DFT-PBE run on Pr-Pt-Ni compound Pr2Pt3Ni6 (R-3c, #167) finished: cell volume V (hexagonal axes) = 1086 Å³, number of atoms in the cell = 66, volume per atom = 16.45 Å³
DFT-PBEsol run on barium ruthenium lead oxide Ba2RuPbO6 (P4/mmm, #123) finished: cell volume V (10 atoms) = 145.3 Å³
DFT-r2SCAN run on Cu2ZnGeTeS3 (Cm, #8) finished: cell volume V = 327.4 Å³, number of formula units Z = 2
DFT-PBEsol run on barium platinum germanide BaPtGe3 (Fmm2, #42) finished: cell volume V (Z = 4) = 422.1 Å³, volume per atom = 21.10 Å³
DFT-PBEsol run on cesium sodium indium fluoride Cs2NaInF6 (Fm-3m, #225) finished: cell volume V (40 atoms) = 699.4 Å³
DFT-HSE06 run on In2SnTeO8 (Cmmm) finished: cell volume V = 296.0 Å³, number of atoms in the cell = 24
DFT-r2SCAN run on indium aluminum nitride In4AlN5 (Imm2, #44) finished: cell volume V (20 atoms) = 288.4 Å³
SevenNet-0 (machine-learned potential) run on BaCa3Co2Na2N2 (Fmmm, #69) finished: cell volume V = 862.4 Å³, number of formula units Z = 4, volume per atom = 21.56 Å³
DFT-r2SCAN run on DyRe2 (P63/mmc) finished: cell volume V (12 atoms) = 221.5 Å³, volume per atom = 18.46 Å³
DFT-r2SCAN run on cadmium scandium oxide CdSc2O4 (Cmcm, #63) finished: cell volume V (Z = 4) = 328.4 Å³, volume per atom = 11.73 Å³
DFT-PBEsol run on Hf2TaC2N (P3m1, #156) finished: cell volume V = 69.39 Å³, number of atoms in the cell = 6, volume per atom = 11.57 Å³
MACE-MPA-0 (machine-learned potential) run on vanadium nickel germanide VNi6Ge6 (P6/mmm, #191) finished: cell volume V = 171.2 Å³, number of atoms in the cell = 13, volume per atom = 13.17 Å³